Calculated properties

1. C8H17Cl4N3O4Sn (Ima2): r²SCAN+rVV10 calculated smallest same-k valence-to-conduction gap with SOC 4.10 eV
2. CaLa2O6Pb (R3): r²SCAN calculated smallest same-k valence-to-conduction gap with SOC 3.21 eV